First-principles data

We ran r²SCAN on Y2Ru2Ga (Immm, no. 71) and found that its DOS at the Fermi level is 0.71 per eV per atom. We ran r²SCAN on RbHgRu2O8 (C2/m, no. 12) and found that its electron density-of-states effective mass is 9.3 m_0, its effective conduction band density of states (300 K) is 7.1e+20 cm⁻³, its E(next same-spin CB) − E(lowest CB) is 0.18 eV, its hole effective mass is 4.4 m_0, its hole density-of-states effective mass is 4.9 m_0 and its valence band effective density of states Nv at 300 K is 2.7e+20 cm⁻³. We ran GGA-PBEsol on HfAg (Pmma) and found that its calculated Eg is 0.00 eV. When a LiF (100) [Fm-3m]/Bi2MoO6 (110) [Pca2_1] stack is calculated with r2SCAN+rVV10, the work of separation is 0.349 J m⁻², the shortest nearest-neighbour distance across the interface is 2.02 angstrom and the interface dipole barrier is -0.409 eV. We ran SevenNet-0+D3(BJ) (machine-learned potential) on a neutral N-on-Br antisite in Li5NBr2 (Immm) (40-atom cell, from the pure elements) and found that its energy of formation is 3.84 eV. When a GaAs (100) [F-43m]/BN (100) [F-43m] stack is calculated with r2SCAN+rVV10, the work of separation is 2.17 J m⁻², the shortest nearest-neighbour distance across the interface is 1.89 angstrom and the interface dipole barrier is -1.28 eV. We ran r²SCAN on Mg6Pt5Ag (P2/m, no. 10) and found that its first-neighbor distance r(Mg–Pt) is 2.71 angstrom and its first-neighbor distance r(Mg–Ag) is 2.78 angstrom. We ran HSE on CdAlAsS (R3m, no. 160) and found that its calculated minimum direct band gap is 2.156 eV. We ran HSE on Cu2CdSnSeSTe2 (Cm, no. 8) (remark: doubtful) and found that its calculated Eg is 0.58 eV. When SnGeSi4 (P3m1, no. 156) is calculated with GGA-PBEsol (remark: doubtful: the gap is so narrow that the bands may be crossed or inverted), the calculated minimum direct band gap is 0.216 eV. When CdSnP2 (100) [I-42d] with a CdGeAs2 (100) [I-42d] overlayer, fit 3 is calculated with r2SCAN+rVV10 with dielectric-dependent hybrid r2SCAN band edges (remark: not checked against measurements), the valence band discontinuity ΔEv (positive if higher in CdGeAs2) is 0.41 eV and the conduction band discontinuity ΔEc (positive if higher in CdGeAs2) is -0.43 eV. When L10 PtHg is calculated with r²SCAN, the bare intraband plasma frequency ħω_p is 6.98 eV, the lowest unscreened intraband plasma energy over electric-field directions is 6.19 eV, the lowest plasmon excitation energy is 19.88 eV, the localised surface plasmon Q factor (−ε1/ε2) for 633 nm light is 0.20, the αs (opaque sample) is 38 % and the luminous transmittance of a 10 nm thick film is 31 %. When Ge2SiP4 (R-3, no. 148) is calculated with r2SCAN+rVV10, the atomic volume is 18.3 Å³/atom. When a (1 0 0) slab of TiSiSb (P4/nmm, no. 129) (10.8 Å film) is calculated with HSE, the calculated Eg is 0.00 eV. When CaNb6Sn6 (P6/mmm) is calculated with Meep, on r2SCAN+rVV10, the ER of the wire-grid polarizer (WGP) at 365 nm is 31.4 dB and the wire-grid polarizer transmittance at 365 nm is 65 %. We ran vdW-DF2 on RbKNaSb (P6_3mc, no. 186) (remark: doubtful: it includes the strain energy of another functional's geometry) and found that its formation energy is -0.52 eV/atom.